Computed values

r2SCAN shifted to the HSE06 gap gives NdGdZn2As2O2 in P4mm (remark: 4f levels left out) a calculated onset above band gap of 0.90 eV, an onset of direct absorption at 10 per μm of 3.06 eV, a direct absorption at 589 nm of 0.21 per μm and an efficiency of an ideal solar cell 0.5 μm thick by direct absorption of 10.0 %.
r2SCAN+rVV10 shifted to the HSE06 gap predicts that CsLuTe2 in P63/mmc has a calculated onset above band gap of 1.01 eV, an onset of direct absorption at 10 per μm of 3.07 eV, a direct absorption at 589 nm of 0.00 per μm and an efficiency of an ideal solar cell 0.5 μm thick by direct absorption of 3.2 %.
r2SCAN shifted to the HSE06 gap predicts that TlMgPuO6 in P4_2nm has a calculated onset above band gap of 0.16 eV, an onset of direct absorption at 10 per μm of 3.01 eV, a direct absorption at 589 nm of 0.00 per μm and an efficiency of an ideal solar cell 0.5 μm thick by direct absorption of 11.7 %.
r2SCAN+rVV10 shifted to the HSE06 gap gives RbMg2TlBi2 in P4mm a calculated onset above band gap of 0.48 eV, an onset of direct absorption at 10 per μm of 1.43 eV, a direct absorption at 589 nm of 49 per μm and an efficiency of an ideal solar cell 0.5 μm thick by direct absorption of 15.1 %.
r2SCAN+rVV10 shifted to the HSE06 gap gives Na2LiInSb2 in Ibam a calculated onset above band gap of 1.09 eV, an onset of direct absorption at 10 per μm of 1.84 eV, a direct absorption at 589 nm of 23 per μm and an efficiency of an ideal solar cell 0.5 μm thick by direct absorption of 5.2 %.
r2SCAN shifted to the HSE06 gap predicts that Na2AuAs in Cmcm has a calculated onset above band gap of 0.24 eV, an onset of direct absorption at 10 per μm of 1.25 eV and an efficiency of an ideal solar cell 0.5 μm thick by direct absorption of 22.9 %.
r2SCAN+U shifted to the HSE06 gap gives FeVF6 in R-3 a calculated onset above band gap of 0.18 eV, an onset of direct absorption at 10 per μm of 2.76 eV, a direct absorption at 589 nm of 0.00 per μm and an efficiency of an ideal solar cell 0.5 μm thick by direct absorption of 7.5 %.
r2SCAN shifted to the HSE06 gap predicts that Cu2ZnSnS4 in Pmn2_1 has a calculated onset above band gap of 0.07 eV, an onset of direct absorption at 10 per μm of 2.32 eV, a direct absorption at 589 nm of 8.0 per μm and an efficiency of an ideal solar cell 0.5 μm thick by direct absorption of 31.2 %.
r2SCAN+rVV10 shifted to the HSE06 gap gives Y2TeS2 in P-3m1 a calculated onset above band gap of 0.57 eV, an onset of direct absorption at 10 per μm of 3.36 eV, a direct absorption at 589 nm of 0.00 per μm and an efficiency of an ideal solar cell 0.5 μm thick by direct absorption of 3.9 %.
r2SCAN+rVV10 shifted to the HSE06 gap predicts that Tb4N2Te3 in Pnna (remark: 4f levels left out) has a calculated onset above band gap of 0.36 eV, an onset of direct absorption at 10 per μm of 2.90 eV, a direct absorption at 589 nm of 0.00 per μm and an efficiency of an ideal solar cell 0.5 μm thick by direct absorption of 12.3 %.
r2SCAN shifted to the HSE06 gap gives Cd2PaPuO8 in Cmmm a calculated onset above band gap of 0.22 eV, an onset of direct absorption at 10 per μm of 3.19 eV, a direct absorption at 589 nm of 0.00 per μm and an efficiency of an ideal solar cell 0.5 μm thick by direct absorption of 7.7 %.
r2SCAN shifted to the HSE06 gap predicts that SrRuO3 in Cm has a calculated onset above band gap of 0.11 eV, an onset of direct absorption at 10 per μm of 1.29 eV, a direct absorption at 589 nm of 43 per μm and an efficiency of an ideal solar cell 0.5 μm thick by direct absorption of 29.2 %.